Simulation summary

Compound & Symmetry & Method & Result \\
\hline
trigonal actinium rhodium tin oxide (AcRhSnO$_{6}$) & P$\bar{3}$1c, No. 163 & DFT-r2SCAN & Rh 4d projected DOS at the Fermi level (states/eV per Rh atom) 0.84; Ac 6d projected DOS at the Fermi level (states/eV per Ac atom) 0.039; Ac 5f projected DOS at the Fermi level (states/eV per Ac atom) 0.013; Sn 5s projected DOS at the Fermi level (states/eV per Sn atom) 0.006; Sn 5p projected DOS at the Fermi level (states/eV per Sn atom) 0.016; O 2p projected DOS at the Fermi level (states/eV per O atom) 0.12 \\
Sc4MnRu5 & P4/mmm & DFT-r2SCAN & Sc 3d projected DOS at the Fermi level (states/eV per Sc atom) 0.34; Mn 3d projected DOS at the Fermi level (states/eV per Mn atom) 0.35; Ru 4d projected DOS at the Fermi level (states/eV per Ru atom) 0.60 \\
monoclinic lanthanum yttrium phosphide (La$_{3}$YP$_{4}$) & P2/c, No. 13 & r2SCAN+rVV10 & La 5d projected DOS at the Fermi level (states/eV per La atom) 0.016; La 4f projected DOS at the Fermi level (states/eV per La atom) 0.008; Y 4d projected DOS at the Fermi level (states/eV per Y atom) 0.012; P 3p projected DOS at the Fermi level (states/eV per P atom) 0.034 \\
monoclinic yttrium gallium germanide (Y$_{3}$Ga$_{4}$Ge$_{2}$) & C2/m, No. 12 & DFT-r2SCAN & Y 4d projected DOS at the Fermi level (states/eV per Y atom) 0.49; Ga 4s projected DOS at the Fermi level (states/eV per Ga atom) 0.013; Ga 4p projected DOS at the Fermi level (states/eV per Ga atom) 0.14; Ge 4s projected DOS at the Fermi level (states/eV per Ge atom) 0.009; Ge 4p projected DOS at the Fermi level (states/eV per Ge atom) 0.10 \\
orthorhombic Cs-Pd-Pb compound Cs$_{3}$PdPb$_{4}$ & Pmmn, No. 59 & DFT-r2SCAN & Pd 4d projected DOS at the Fermi level (states/eV per Pd atom) 0.32; Pb 6s projected DOS at the Fermi level (states/eV per Pb atom) 0.020; Pb 6p projected DOS at the Fermi level (states/eV per Pb atom) 0.43 \\
monoclinic La$_{4}$SiSbSe$_{2}$ & P2/m, No. 10 & r2SCAN+rVV10 & La 5d projected DOS at the Fermi level (states/eV per La atom) 0.42; La 4f projected DOS at the Fermi level (states/eV per La atom) 0.063; Si 3p projected DOS at the Fermi level (states/eV per Si atom) 0.13; Sb 5s projected DOS at the Fermi level (states/eV per Sb atom) 0.001; Sb 5p projected DOS at the Fermi level (states/eV per Sb atom) 0.075; Se 4p projected DOS at the Fermi level (states/eV per Se atom) 0.048 \\
orthorhombic Y-Rh-Ir compound Y$_{5}$Rh$_{2}$Ir & Pbam, No. 55 & DFT-r2SCAN & Y 4d projected DOS at the Fermi level (states/eV per Y atom) 0.53; Rh 4d projected DOS at the Fermi level (states/eV per Rh atom) 0.20; Ir 5d projected DOS at the Fermi level (states/eV per Ir atom) 0.078 \\
Mn2AlO6 & P-31m & r2SCAN+U & Mn 3d projected DOS at the Fermi level (states/eV per Mn atom) 0.33; Al 3p projected DOS at the Fermi level (states/eV per Al atom) 0.007; O 2p projected DOS at the Fermi level (states/eV per O atom) 0.89 \\
LuNiAl & P-62m & DFT-r2SCAN & Lu 5d projected DOS at the Fermi level (states/eV per Lu atom) 0.72; Lu 4f projected DOS at the Fermi level (states/eV per Lu atom) 0.006; Ni 3d projected DOS at the Fermi level (states/eV per Ni atom) 0.46; Al 3p projected DOS at the Fermi level (states/eV per Al atom) 0.56 \\
orthorhombic niobium zinc nitride (Nb$_{3}$ZnN) & Cmcm, No. 63 & DFT-r2SCAN & Nb 4d projected DOS at the Fermi level (states/eV per Nb atom) 0.64; Zn 3d projected DOS at the Fermi level (states/eV per Zn atom) 0.025; N 2p projected DOS at the Fermi level (states/eV per N atom) 0.059 \\
trigonal niobium vanadium antimonide (Nb$_{3}$V$_{8}$Sb) & P3m1, No. 156 & DFT-r2SCAN & Nb 4d projected DOS at the Fermi level (states/eV per Nb atom) 0.66; V 3d projected DOS at the Fermi level (states/eV per V atom) 1.08; Sb 5s projected DOS at the Fermi level (states/eV per Sb atom) 0.037; Sb 5p projected DOS at the Fermi level (states/eV per Sb atom) 0.14 \\
orthorhombic Sc-Zr-Fe compound Sc$_{2}$ZrFe & Imm2, No. 44 & DFT-r2SCAN & Sc 3d projected DOS at the Fermi level (states/eV per Sc atom) 0.83; Zr 4d projected DOS at the Fermi level (states/eV per Zr atom) 0.86; Fe 3d projected DOS at the Fermi level (states/eV per Fe atom) 0.72 \\
Ba3SnO & Imma & r2SCAN+rVV10 & Ba 5d projected DOS at the Fermi level (states/eV per Ba atom) 0.029; Sn 5s projected DOS at the Fermi level (states/eV per Sn atom) 0.00; Sn 5p projected DOS at the Fermi level (states/eV per Sn atom) 0.016; O 2p projected DOS at the Fermi level (states/eV per O atom) 0.00 \\
Sc2SiAs & Cmcm & DFT-r2SCAN & Sc 3d projected DOS at the Fermi level (states/eV per Sc atom) 0.44; Si 3p projected DOS at the Fermi level (states/eV per Si atom) 0.19; As 4s projected DOS at the Fermi level (states/eV per As atom) 0.001; As 4p projected DOS at the Fermi level (states/eV per As atom) 0.059 \\
orthorhombic scandium hafnium ruthenium silicide (Sc$_{2}$HfRu$_{3}$Si$_{3}$) & Amm2, No. 38 & DFT-r2SCAN & Sc 3d projected DOS at the Fermi level (states/eV per Sc atom) 0.23; Hf 5d projected DOS at the Fermi level (states/eV per Hf atom) 0.30; Ru 4d projected DOS at the Fermi level (states/eV per Ru atom) 0.36; Si 3p projected DOS at the Fermi level (states/eV per Si atom) 0.11 \\
FeIr2 & C2/m & DFT-r2SCAN & Fe 3d projected DOS at the Fermi level (states/eV per Fe atom) 0.57; Ir 5d projected DOS at the Fermi level (states/eV per Ir atom) 0.68 \\
tetragonal Ca-Sc-Pd compound CaSc$_{2}$Pd$_{2}$ & P4/mbm, No. 127 & DFT-r2SCAN & Ca 3d projected DOS at the Fermi level (states/eV per Ca atom) 0.48; Sc 3d projected DOS at the Fermi level (states/eV per Sc atom) 1.01; Pd 4d projected DOS at the Fermi level (states/eV per Pd atom) 0.12 \\
monoclinic Ba-Zn-In compound Ba$_{3}$Zn$_{2}$In$_{2}$ & C2/m, No. 12 & DFT-r2SCAN & Ba 5d projected DOS at the Fermi level (states/eV per Ba atom) 0.50; Zn 3d projected DOS at the Fermi level (states/eV per Zn atom) 0.005; In 5s projected DOS at the Fermi level (states/eV per In atom) 0.027; In 5p projected DOS at the Fermi level (states/eV per In atom) 0.73 \\
monoclinic La-Ag-Ga compound La$_{3}$AgGa$_{3}$ & C2/m, No. 12 & DFT-r2SCAN & La 5d projected DOS at the Fermi level (states/eV per La atom) 0.60; La 4f projected DOS at the Fermi level (states/eV per La atom) 0.071; Ag 4d projected DOS at the Fermi level (states/eV per Ag atom) 0.052; Ga 4s projected DOS at the Fermi level (states/eV per Ga atom) 0.013; Ga 4p projected DOS at the Fermi level (states/eV per Ga atom) 0.44 \\
CaPd6Ag6 & Immm & DFT-r2SCAN & Ca 3d projected DOS at the Fermi level (states/eV per Ca atom) 0.14; Pd 4d projected DOS at the Fermi level (states/eV per Pd atom) 0.41; Ag 4d projected DOS at the Fermi level (states/eV per Ag atom) 0.041 \\
monoclinic ytterbium yttrium sulfide (Yb$_{3}$YS$_{6}$) & P2$_{1}$/m, No. 11 & DFT-r2SCAN & Yb 5d projected DOS at the Fermi level (states/eV per Yb atom) 0.033; Yb 4f projected DOS at the Fermi level (states/eV per Yb atom) 1.37; Y 4d projected DOS at the Fermi level (states/eV per Y atom) 0.025; S 3p projected DOS at the Fermi level (states/eV per S atom) 0.19 \\
orthorhombic zirconium tantalum phosphide (ZrTa$_{2}$P) & Cmcm, No. 63 & DFT-r2SCAN & Zr 4d projected DOS at the Fermi level (states/eV per Zr atom) 0.43; Ta 5d projected DOS at the Fermi level (states/eV per Ta atom) 0.53; P 3p projected DOS at the Fermi level (states/eV per P atom) 0.034 \\
orthorhombic Sr-Y-Ni-In compound SrYNi$_{2}$In$_{4}$ & Amm2, No. 38 & DFT-r2SCAN & Sr 4d projected DOS at the Fermi level (states/eV per Sr atom) 0.42; Y 4d projected DOS at the Fermi level (states/eV per Y atom) 0.79; Ni 3d projected DOS at the Fermi level (states/eV per Ni atom) 0.38; In 5s projected DOS at the Fermi level (states/eV per In atom) 0.051; In 5p projected DOS at the Fermi level (states/eV per In atom) 0.39 \\
tetragonal lanthanum nickel tin arsenide (La$_{2}$Ni$_{4}$SnAs$_{3}$) & P$\bar{4}$m2, No. 115 & DFT-r2SCAN & La 5d projected DOS at the Fermi level (states/eV per La atom) 0.46; La 4f projected DOS at the Fermi level (states/eV per La atom) 0.097; Ni 3d projected DOS at the Fermi level (states/eV per Ni atom) 0.65; Sn 5s projected DOS at the Fermi level (states/eV per Sn atom) 0.086; Sn 5p projected DOS at the Fermi level (states/eV per Sn atom) 0.28; As 4s projected DOS at the Fermi level (states/eV per As atom) 0.035 \\